DFT (r2SCAN) predicts that Au2BiAs (R-3m) has an energy above the ground-state hull of 105 meV/atom, a cohesive energy Ec of 2.92 eV atom⁻¹, a total density of states (TDOS) at EF of 0.41 per eV per atom, a bare Sommerfeld coefficient of 3.88 mJ/(mol K²), a crystallographic density Dx of 12.65 g/cm^3 and a ΔEf with SOC of 0.098 eV atom⁻¹.
PBEsol+DMFT gives HfZr₃Mo₂Si₄ (Amm2, #38) (-1% (001) biaxial strain) a γ of 7.47 mJ/(mol K²).
DFT (r2SCAN) predicts that Ba2PdPt3Zn4 (P-4m2) has an energy above the ground-state hull of 19 meV/atom, a cohesive energy Ec of 3.80 eV atom⁻¹, a total density of states (TDOS) at EF of 0.26 per eV per atom, a bare Sommerfeld coefficient of 6.2 mJ/(mol K²), a crystallographic density Dx of 9.86 g/cm^3 and a ΔEf with SOC of -0.659 eV atom⁻¹.
PBEsol+DMFT predicts that CuTi₂Sb₃ (P-4m2, #115) (same cell size and shape as CuTa₂Sb₃) has a γ of 15.924 mJ/(mol K²).
DFT (r2SCAN) predicts that Au₄In₂Sn (R-3m, #166) has an energy above the ground-state hull of 75 meV/atom, a cohesive energy Ec of 3.23 eV atom⁻¹, a total density of states (TDOS) at EF of 0.31 per eV per atom, a bare Sommerfeld coefficient of 5.18 mJ/(mol K²), a crystallographic density Dx of 12.19 g/cm^3 and a ΔEf with SOC of -0.120 eV atom⁻¹.
r²SCAN, harmonic gives Nd4Zn3Ga (R-3m) a r2SCAN vibrational entropy at 298 K of 379.2 J/(mol K), a maximum Γ-point phonon frequency ω_max (r²SCAN, no non-analytic term correction) of 131 cm-1, a r²SCAN minimum phonon frequency (negative if imaginary, otherwise set to 0) of 0 cm-1, a lowest Γ-point optical phonon frequency (r2SCAN, negative if imaginary) of 66 cm-1, an average phonon frequency ⟨ω⟩ calculated with r2SCAN of 92 cm-1 and a zero-point energy (r2SCAN) of 17.1 meV/atom.
DFT (r2SCAN) gives VMo₂Ir₃ (Pmmm, #47) an energy above the ground-state hull of 39 meV/atom, a cohesive energy Ec of 6.61 eV atom⁻¹, a total density of states (TDOS) at EF of 0.69 per eV per atom, a bare Sommerfeld coefficient of 9.72 mJ/(mol K²), a crystallographic density Dx of 15.75 g/cm^3 and a ΔEf with SOC of -0.389 eV atom⁻¹.
DFT (r2SCAN) gives Hf₆Pt₇Al₁₆ (Fm-3m, #225) a constant-volume heat capacity at 50 K of 174 J/(mol K), a constant-volume heat capacity at 100 K of 377 J/(mol K), a constant-volume heat capacity at 200 K of 580 J/(mol K), a constant-volume heat capacity at 298 K of 650 J/(mol K), a constant-volume heat capacity at 600 K of 705 J/(mol K) and a constant-volume heat capacity at 1000 K of 716 J/(mol K).
DFT (r2SCAN) gives Ca₂BiTaO₆ (Cmc2₁, #36) a constant-volume heat capacity at 50 K of 45 J/(mol K), a constant-volume heat capacity at 100 K of 100 J/(mol K), a constant-volume heat capacity at 200 K of 168 J/(mol K), a constant-volume heat capacity at 298 K of 200 J/(mol K), a constant-volume heat capacity at 600 K of 234 J/(mol K) and a constant-volume heat capacity at 1000 K of 243 J/(mol K).
PBEsol+DMFT gives Hf4ZrTi3O4 (Cm) (-1.6% biaxial strain in the (010) plane) a γ of 9.22 mJ/(mol K²).
DFT (r2SCAN) gives MgAgAuGa (F-43m, #216) an energy above the ground-state hull of 65 meV/atom, a cohesive energy Ec of 2.98 eV atom⁻¹, a total density of states (TDOS) at EF of 0.21 per eV per atom, a bare Sommerfeld coefficient of 1.96 mJ/(mol K²), a crystallographic density Dx of 9.80 g/cm^3 and a ΔEf with SOC of -0.278 eV atom⁻¹.
DFT (r2SCAN) gives YbPtIn₂ (Cmcm, #63) an energy above the ground-state hull of 0.0 meV/atom, a cohesive energy Ec of 3.97 eV atom⁻¹, a total density of states (TDOS) at EF of 0.75 per eV per atom, a bare Sommerfeld coefficient of 7.12 mJ/(mol K²), a crystallographic density Dx of 11.15 g/cm^3 and a ΔEf with SOC of -0.839 eV atom⁻¹.